Task: estimate the PET-OMAD-S (machine-learned potential) result for matlockite-type SrFBr [P4/nmm].
Answer: frequency of the lowest Γ-point optical mode (negative values denote imaginary frequencies) 88.56 cm⁻¹, mean linear expansion coefficient α at room temperature 24.37 ppm/°C, average Grüneisen parameter at room temperature 1.640, constant-pressure heat capacity (Cp) at room temperature 73.47 J/(mol K) and S_298.15 109.71 J/(mol K)